Computed values

When a statistically disordered mixed crystal of GeSe0.244Te0.756 (space group R3m, no. 160) is calculated with HSE, the separation between the VBM and the conduction-band edge close to wave vector (0.37, 0, 0.44) is 0.98 eV.
When orthorhombic Au2O(SeO3)2 (space group Pba2, no. 32) is calculated with r2SCAN + spin-orbit coupling (remark: The undoped crystal's own electrons and holes change the coefficient by 10 μV/K or more up to 10¹⁸ per cm³ at 900 K, and the second set's often at heavier doping and lower temperature too. Those values hang on the gap, and on giving electrons and holes the same relaxation time. r2SCAN usually makes a gap too narrow. HSE06 gives these bands a gap of 3.03 eV; The holes are so heavy that they may hop rather than move in bands, which the calculation assumes), the ni at 900 K is 1.9e+16 cm⁻³.
When As vacancy in CuAu-ordered InAlAs2 (space group P-4m2) (in the growth that favours it most) is calculated with r2SCAN+rVV10 with HSE06 band edges (remark: further charges may be stable), the formation energy at the VBM for charge state +3 is 2.10 eV, the formation energy at the VBM for charge state +2 is 2.05 eV, the formation energy at the VBM for charge state +1 is 1.61 eV, the formation energy at the VBM for charge state 0 is 2.68 eV, the formation energy at the VBM for charge state -1 is 3.74 eV and the formation energy at the VBM for charge state -2 is 5.46 eV.
When Ba2GeO4 (space group P21/m) is calculated with r²SCAN, the one-dimensional r.m.s. amplitude of vibration of barium atoms at 298 K is 0.122 angstrom, the one-dimensional r.m.s. amplitude of vibration of germanium atoms at 298 K is 0.099 angstrom and the one-dimensional r.m.s. amplitude of vibration of oxygen atoms at 298 K is 0.137 angstrom.
When Cr_Ca in monoclinic Ca4SiN4 (space group P21/c, no. 14) (lattice site 4e (0.05, 0.08, 0.38), growth environment where the defect forms most readily) is calculated with r2SCAN with HSE06 band edges (remark: further charges may be stable), the E_form (EF at midgap) is 1.74 eV.
When hexagonal K2PaF6 (space group P-62m, no. 189) is calculated with HSE, the maximum absolute site-projected moment within Pa spheres is 0.82 μ_B.
When a (1 0 0)-oriented orthorhombic PtZn2Al6 surface (space group Immm, no. 71) (PtZn2Al6 termination above PtZn2Al6) is calculated with r²SCAN, the vertical relaxation of surface platinum (negative towards the centre of the slab) is -0.10 angstrom and the vertical relaxation of surface zinc (negative towards the centre of the slab) is 0.11 angstrom.
We ran r²SCAN on YRhPtAu (space group Pmmm) and found that its DOS(EF) is 0.59 per eV per atom.
When triclinic BiSbSe4 (space group P-1, no. 2) is calculated with r2SCAN+rVV10, the ΔHf is -0.3 eV per atom.
We ran r²SCAN on monoclinic LaGa3 (space group C2/m, no. 12) and found that its plasma energy ħω_p is 2.65 eV, its √⟨v_F²⟩ is 5.50 ×10⁵ m/s, its ρλ is 42.3 ×10⁻¹⁶ Ω m², its plasma frequency along the direction where it is lowest is 1.99 eV, its maximum Drude plasma frequency is 3.02 eV and its ρ × λ (best axis) is 34.5 ×10⁻¹⁶ Ω m².
We ran HSE06+D3 on α-O (space group C2/m, no. 12) and found that its shortest O–X distance (X in the first shell) is 1.209 angstrom and its longest O–X distance (X = first-shell neighbor) is 1.209 angstrom.
We ran r²SCAN on Hf4GaC2Sb (space group P-6m2) and found that its width of the hyperbolic frequency range is 0.00 eV and its mean imaginary part of the interband dielectric function from 800 to 2500 nm is 39.
When orthorhombic Eu3Ge5 (space group Cmcm, no. 63) is calculated with r²SCAN, the DOS(EF) is 0.53 per eV per atom.
We ran r2SCAN+DMFT at 600 K with no U on the anions and a fixed double counting, paramagnetic, from the conductivity under 0.5 eV on cubic BaFe4Sb12 (space group Im-3, no. 204) and found that its ħω_p (DMFT, σ(ω) integrated from 0 to 0.5 eV) is 2.14 eV.
When tetragonal LaAu3Ga4 (space group P4/mmm, no. 123) is calculated with r²SCAN, the K0 is 96 GPa.
We ran r2SCAN+rVV10 on rhombohedral Rb8HBr3Cl4 (space group R-3m, no. 166) and found that its electron occupation of the 4p subshell per rubidium atom is 6.0, its Rb 4p-band center vs. VBM (occupied states) is -10.35 eV, its electron occupation of the 1s subshell per hydrogen atom is 1.6, its H 1s-band center vs. VBM (occupied states) is -0.03 eV, its electron occupation of the 4p subshell per bromine atom is 5.8 and its Br 4p-band center vs. VBM (occupied states) is -2.10 eV.